Simulation summary

Tl2Ba2Ca3Cu4O12 (I4/mmm)
functional: r2SCAN+U
Tl 6s PDOS per atom integrated over occupied states: 1.0
occupied Tl 6s band centre relative to the VBM: -6.99 eV
Tl 6p PDOS per atom integrated over occupied states: 0.7
occupied Tl 6p band centre relative to the VBM: -4.55 eV
Ba 5p PDOS per atom integrated over occupied states: 5.9
occupied Ba 5p band centre relative to the VBM: -11.74 eV

LaPdAgAl2 (P4/nmm, no. 129)
functional: DFT (r2SCAN)
La 5d PDOS per atom integrated over occupied states: 2.1
occupied La 5d band center relative to the Fermi level: -2.15 eV
La 4f PDOS per atom integrated over occupied states: 0.1
occupied La 4f band center relative to the Fermi level: -1.73 eV
Pd 4d PDOS per atom integrated over occupied states: 9.3
occupied Pd 4d band center relative to the Fermi level: -3.55 eV

SrIn4Sn (P6/mmm, no. 191)
functional: DFT (r2SCAN)
In 5s PDOS per atom integrated over occupied states: 1.3
occupied In 5s band center relative to the Fermi level: -5.13 eV
In 5p PDOS per atom integrated over occupied states: 2.1
occupied In 5p band center relative to the Fermi level: -2.92 eV
Sn 5s PDOS per atom integrated over occupied states: 1.6
occupied Sn 5s band center relative to the Fermi level: -6.36 eV

Ca6Sn2NSe (Fm-3m, no. 225)
functional: r2SCAN+rVV10
Se 4p PDOS per atom integrated over occupied states: 5.4
occupied Se 4p band center relative to the Fermi level: -3.63 eV

CuGaBr4 (P-42c, no. 112)
functional: r2SCAN+rVV10
Cu 3d PDOS per atom integrated over occupied states: 9.9
occupied Cu 3d band centre relative to the VBM: -0.60 eV
Ga 4s PDOS per atom integrated over occupied states: 1.0
occupied Ga 4s band centre relative to the VBM: -8.56 eV
Ga 4p PDOS per atom integrated over occupied states: 1.6
Br 4p PDOS per atom integrated over occupied states: 5.3

Ta2Ru3Si2 (R3m, no. 160)
functional: DFT (r2SCAN)
Ta 5d PDOS per atom integrated over occupied states: 3.8
occupied Ta 5d band centre relative to the VBM: -3.02 eV
Ru 4d PDOS per atom integrated over occupied states: 7.4
occupied Ru 4d band centre relative to the VBM: -2.96 eV
Si 3p PDOS per atom integrated over occupied states: 2.8
occupied Si 3p band centre relative to the VBM: -3.89 eV

La5CoAl2 (Pbam)
functional: DFT (r2SCAN)
La 5d PDOS per atom integrated over occupied states: 2.2
occupied La 5d band center relative to the Fermi level: -1.33 eV
La 4f PDOS per atom integrated over occupied states: 0.1
occupied La 4f band center relative to the Fermi level: -1.07 eV
Co 3d PDOS per atom integrated over occupied states: 7.9
occupied Co 3d band center relative to the Fermi level: -1.69 eV

Y11Co4Zn9 (Cmmm, no. 65)
functional: DFT (r2SCAN)
Y 4d PDOS per atom integrated over occupied states: 2.5
occupied Y 4d band center relative to the Fermi level: -1.73 eV
Co 3d PDOS per atom integrated over occupied states: 7.9
occupied Co 3d band center relative to the Fermi level: -1.95 eV
Zn 3d PDOS per atom integrated over occupied states: 9.9
occupied Zn 3d band center relative to the Fermi level: -7.12 eV

VRh2Pt4 (C2/m, no. 12)
functional: DFT (r2SCAN)
V 3d PDOS per atom integrated over occupied states: 3.7
occupied V 3d band center relative to the Fermi level: -2.41 eV
Rh 4d PDOS per atom integrated over occupied states: 8.2
occupied Rh 4d band center relative to the Fermi level: -2.95 eV
Pt 5d PDOS per atom integrated over occupied states: 8.9
occupied Pt 5d band center relative to the Fermi level: -3.80 eV

Pd(BF4)F (P4/n, no. 85)
functional: DFT (r2SCAN)
Pd 4d PDOS per atom integrated over occupied states: 8.2
occupied Pd 4d band centre relative to the VBM: -1.81 eV
B 2p PDOS per atom integrated over occupied states: 0.8
occupied B 2p band centre relative to the VBM: -7.37 eV
F 2p PDOS per atom integrated over occupied states: 5.6
occupied F 2p band centre relative to the VBM: -4.69 eV

LiFePtO4 (Imma)
functional: r2SCAN+U
Fe 3d PDOS per atom integrated over occupied states: 5.6
occupied Fe 3d band centre relative to the VBM: -6.39 eV
Pt 5d PDOS per atom integrated over occupied states: 7.6
occupied Pt 5d band centre relative to the VBM: -4.00 eV
O 2p PDOS per atom integrated over occupied states: 5.0
occupied O 2p band centre relative to the VBM: -3.85 eV

PaIrPd2 (P4/mmm)
functional: DFT (r2SCAN)
Pd 4d PDOS per atom integrated over occupied states: 9.1
occupied Pd 4d band center relative to the Fermi level: -4.16 eV

La5Zn2Al (I4/mcm, no. 140)
functional: DFT (r2SCAN)
Al 3p PDOS per atom integrated over occupied states: 2.1
occupied Al 3p band center relative to the Fermi level: -1.22 eV

Ag4Zn8Al (Pmm2, no. 25)
functional: DFT (r2SCAN)
Ag 4d PDOS per atom integrated over occupied states: 9.8
occupied Ag 4d band center relative to the Fermi level: -5.49 eV
Zn 3d PDOS per atom integrated over occupied states: 10
occupied Zn 3d band center relative to the Fermi level: -7.83 eV
Al 3p PDOS per atom integrated over occupied states: 2.8
occupied Al 3p band center relative to the Fermi level: -3.51 eV

La2IrAl3 (R-3m, no. 166)
functional: DFT (r2SCAN)
La 5d PDOS per atom integrated over occupied states: 2.4
occupied La 5d band center relative to the Fermi level: -2.32 eV
La 4f PDOS per atom integrated over occupied states: 0.2
occupied La 4f band center relative to the Fermi level: -1.49 eV
Ir 5d PDOS per atom integrated over occupied states: 8.0
occupied Ir 5d band center relative to the Fermi level: -2.45 eV

Y2PtGe3 (Fmmm, no. 69)
functional: DFT (r2SCAN)
Ge 4p PDOS per atom integrated over occupied states: 3.0
occupied Ge 4p band center relative to the Fermi level: -3.84 eV

RbMgInAs2 (C2/m)
functional: r2SCAN+rVV10
Rb 4p PDOS per atom integrated over occupied states: 6.0
occupied Rb 4p band centre relative to the VBM: -11.50 eV
In 5s PDOS per atom integrated over occupied states: 1.1
occupied In 5s band centre relative to the VBM: -5.71 eV
In 5p PDOS per atom integrated over occupied states: 1.8
As 4s PDOS per atom integrated over occupied states: 1.7

La4GeSiN (Cmcm, no. 63)
functional: DFT (r2SCAN)
Ge 4p PDOS per atom integrated over occupied states: 3.1
occupied Ge 4p band center relative to the Fermi level: -1.64 eV
Si 3p PDOS per atom integrated over occupied states: 3.1
occupied Si 3p band center relative to the Fermi level: -1.71 eV
N 2p PDOS per atom integrated over occupied states: 3.8
occupied N 2p band center relative to the Fermi level: -3.28 eV

ordered AgTa0.5Nb0.5O3 (P21212, no. 18)
functional: DFT (r2SCAN)
Ag 4d PDOS per atom integrated over occupied states: 9.9
occupied Ag 4d band centre relative to the VBM: -1.27 eV
Ta 5d PDOS per atom integrated over occupied states: 2.4
occupied Ta 5d band centre relative to the VBM: -4.53 eV
Nb 4d PDOS per atom integrated over occupied states: 2.5
occupied Nb 4d band centre relative to the VBM: -4.54 eV

Y2Ir3Al9 (Cmcm)
functional: DFT (r2SCAN)
Y 4d PDOS per atom integrated over occupied states: 2.4
occupied Y 4d band center relative to the Fermi level: -2.39 eV
Ir 5d PDOS per atom integrated over occupied states: 8.2
occupied Ir 5d band center relative to the Fermi level: -3.22 eV
Al 3p PDOS per atom integrated over occupied states: 2.1
occupied Al 3p band center relative to the Fermi level: -3.60 eV

Sr3GaN3 (Pnma, no. 62)
functional: DFT (r2SCAN)
Ga 4s PDOS per atom integrated over occupied states: 0.9
occupied Ga 4s band centre relative to the VBM: -6.53 eV
Ga 4p PDOS per atom integrated over occupied states: 1.3
occupied Ga 4p band centre relative to the VBM: -3.60 eV
N 2p PDOS per atom integrated over occupied states: 4.6
occupied N 2p band centre relative to the VBM: -1.25 eV

Ti5Ru4Cu (P4/mmm, no. 123)
functional: DFT (r2SCAN)
Ti 3d PDOS per atom integrated over occupied states: 2.8
occupied Ti 3d band center relative to the Fermi level: -2.51 eV
Ru 4d PDOS per atom integrated over occupied states: 7.4
occupied Ru 4d band center relative to the Fermi level: -3.01 eV
Cu 3d PDOS per atom integrated over occupied states: 9.6
occupied Cu 3d band center relative to the Fermi level: -3.44 eV

Ba3CaSn3 (Cmcm, no. 63)
functional: DFT (r2SCAN)
Ba 5p PDOS per atom integrated over occupied states: 6.0
occupied Ba 5p band center relative to the Fermi level: -14.16 eV
Sn 5s PDOS per atom integrated over occupied states: 1.7
occupied Sn 5s band center relative to the Fermi level: -6.83 eV
Sn 5p PDOS per atom integrated over occupied states: 3.8
occupied Sn 5p band center relative to the Fermi level: -1.47 eV

C10H10FNO3S (P-1, no. 2)
functional: r2SCAN+rVV10
N 2p PDOS per atom integrated over occupied states: 3.6
occupied N 2p band centre relative to the VBM: -5.84 eV
S 3p PDOS per atom integrated over occupied states: 2.7
occupied S 3p band centre relative to the VBM: -4.55 eV
F 2p PDOS per atom integrated over occupied states: 5.3
occupied F 2p band centre relative to the VBM: -6.05 eV